First-principles data

At the r2SCAN + SOC level, SnHg2Se4 [I-4, No. 82] shows a spin-orbit split-off energy of 0.29 eV, a SOC-induced valence-band spin splitting of 0.00 meV, a valence-band spin-splitting constant of 0.05 eV Å and a SOC-induced conduction-band spin splitting of 0.00 meV. At the r2SCAN + SOC level, Ga2MgTeSe3 [P1, No. 1] shows a spin-orbit split-off energy of 0.51 eV, a SOC-induced valence-band spin splitting of 10 meV, a valence-band spin-splitting constant of 0.19 eV Å, a SOC-induced conduction-band spin splitting of 0.00 meV and a linear spin-splitting coefficient of the conduction band of 0.19 eV Å. According to r2SCAN + SOC, InYF6 [Fm-3m, No. 225] has a spin-orbit split-off energy of 0.032 eV, a SOC-induced valence-band spin splitting of 0.00 meV, a valence-band spin-splitting constant of 0.00 eV Å, a SOC-induced conduction-band spin splitting of 0.00 meV and a linear spin-splitting coefficient of the conduction band of 0.00 eV Å.